Computed values

Q: What does r²SCAN give for Cs2Li2CeO4 (C2/m)?
A: The formation energy is -2.36 eV/atom.

Q: What does r²SCAN+rVV10 give for CsYSiS₄ (P2₁, No. 4)?
A: The formation energy is -1.69 eV/atom.

Q: What does r²SCAN give for CrSiPO (P4/nmm, No. 129)?
A: The formation energy is -0.73 eV/atom.

Q: What does r²SCAN give for Hf₂GaN (P6₃/mmc, No. 194)?
A: The formation energy is -1.22 eV/atom.

Task: estimate the r²SCAN result for Sr₂MnOS₃ (P1, No. 1).
Answer: formation energy -1.98 eV/atom

Q: What does GGA-PBEsol give for VCr₃B₈ (Pm, No. 6)?
A: The formation energy is -0.51 eV/atom.

Q: What does r²SCAN give for a random alloy of Ba2LaNb0.25Bi0.75O6 (C2/m)?
A: The formation energy is -2.77 eV/atom.

Q: What does SOGGA give for Sc₅Sb₄Se (I4/m, No. 87) (remark: doubtful: it includes the strain energy of another functional's geometry)?
A: The formation energy is -1.09 eV/atom.

Q: What does LDA give for chalcopyrite CuBSe₂?
A: The formation energy is -0.13 eV/atom.

Task: estimate the MACE-MPA-0 (machine-learned potential) result for BaLaCuS₃ (Cmcm, No. 63).
Answer: formation energy -1.73 eV/atom

Q: What does rSCAN give for PbHgBe2Te4 (P3m1) (remark: doubtful: it includes the strain energy of another functional's geometry)?
A: The formation energy is -0.25 eV/atom.

Task: estimate the AM05 result for YAgSi (P-6m2).
Answer: formation energy -0.59 eV/atom

Task: estimate the r²SCAN result for MgPdF₆ (R3̄, No. 148).
Answer: formation energy -2.36 eV/atom

Q: What does PET-OMAD-S (machine-learned potential) give for In₆GaAs₆Sb (R3m, No. 160)?
A: The formation energy is -0.17 eV/atom.

Task: estimate the r²SCAN result for YOsGe₃ (I4mm, No. 107).
Answer: formation energy -0.44 eV/atom

Task: estimate the r²SCAN result for Li₄Sr₃As₄ (Immm, No. 71).
Answer: formation energy -1.13 eV/atom

Task: estimate the OFR2 result for Na₂InGaSe₄ (I4̄, No. 82).
Answer: formation energy -0.89 eV/atom

Task: estimate the r²SCAN result for Tl₂Cu₃PdF₁₂ (C2, No. 5).
Answer: formation energy -1.81 eV/atom

Task: estimate the LDA result for Cs2Rb2AuBr2Cl (P2/m).
Answer: formation energy -1.64 eV/atom

Task: estimate the r²SCAN result for Li2MgTi3O8 (P213).
Answer: formation energy -3.10 eV/atom

Q: What does r²SCAN give for CsSn₄O₈ (I4/m, No. 87)?
A: The formation energy is -1.78 eV/atom.

Q: What does r²SCAN give for Ba3LaB24 (P4/mmm)?
A: The formation energy is -0.54 eV/atom.

Q: What does r²SCAN give for Ba₇SrGa₃₂O₅₆ (C2, No. 5)?
A: The formation energy is -2.29 eV/atom.

Task: estimate the r²SCAN+rVV10 result for SmBe₂ScS₅ (Pnma, No. 62).
Answer: formation energy -1.78 eV/atom

Q: What does LDA give for Cd₄ZnO₅ (I4, No. 79) (remark: doubtful: it includes the strain energy of another functional's geometry)?
A: The formation energy is -1.32 eV/atom.

Task: estimate the HSE result for Ba₂ThZrO₆ (P2₁/c, No. 14).
Answer: formation energy -3.41 eV/atom

Q: What does revTPSS give for Ti3AlC2 (P63/mmc)?
A: The formation energy is -0.86 eV/atom.

Q: What does r²SCAN give for cubic antiperovskite MgNi₃C?
A: The formation energy is -0.11 eV/atom.

Task: estimate the GGA-PBEsol result for CdHgMg₅S₇ (R3m, No. 160).
Answer: formation energy -1.13 eV/atom

Q: What does BEEF-vdW give for Ga₃AlBSb₅ (R3m, No. 160)?
A: The formation energy is 0.05 eV/atom.

Q: What does MACE-MPA-0 (machine-learned potential) give for BaRu2S4O2 (C2) (remark: doubtful: it relaxed to a cell whose proportions differ from the given one's by over 8%)?
A: The formation energy is -0.85 eV/atom.

Task: estimate the r²SCAN+D3(BJ)+SOC result for HgTlF₆ (P1̄, No. 2) (remark: doubtful: it includes the strain energy of another functional's geometry).
Answer: formation energy -1.56 eV/atom